DFT results

formula & space group & method & remark & result & expt. \\
\hline
Pd2ScLaSi2 & P-3m1 & r²SCAN & - & mean Bader atomic volume of lanthanum 22.7 Å3; mean Bader atomic volume of scandium 10.2 Å3; mean Bader atomic volume of palladium 21.9 Å3; mean Bader atomic volume of silicon 19.7 Å3 & - \\
GeO2 & Pnma & r²SCAN & - & crystal density 4.78 g/cm^3; decomposition energy (negative if stable) 115 meV per atom; cohesive energy per atom 4.89 eV atom⁻¹ & GeO2 (amorphous, glass): density = 3.65 g/cm³; GeO2 (phase not stated): cohesive energy = 5.01 eV per atom (heats of formation) \\
KBr2Cl6 & C2/c & r2SCAN+rVV10 & - & size of the Br NMR quadrupolar coupling C_Q 786 MHz; highest NQR transition frequency for Br 395 MHz & - \\
ZrAgZnSn & Pmmm & r²SCAN & - & volume-normalised absorption cross-section of a small spherical particle in water over 400–700 nm 14 μm²/μm³; volume-normalised absorption cross-section of a small spherical particle in water over 700–1350 nm 6.3 μm²/μm³ & - \\
RuCuO4 & P21/c & r2SCAN+U & - & Cu local moment -0.53 Bohr magnetons; Ru local moment 0.67 Bohr magnetons & - \\
WSc & P4/nmm & r²SCAN & - & crystal density 9.34 g/cm^3; decomposition energy (negative if stable) 56 meV per atom; cohesive energy per atom 5.94 eV atom⁻¹; electronic DOS g(E_F) 0.63 per eV per atom & - \\
C14H11DyN2O11 & P-1 & r2SCAN+rVV10 & 4f levels left out & slope of E_g versus pressure -50.5 meV/GPa; calculated volume deformation potential of the band gap a_V 1.18 eV; calculated change in the smallest direct energy gap per unit volumetric strain 0.75 eV; modulus of hydrostatic compression 23.4 GPa & - \\
AlMoGe & P3212 & MACE-MPA-0 (machine-learned potential) & - & minimum optical phonon frequency ω_min at the Γ point (imaginary modes negative) 113.5 cm-1 & - \\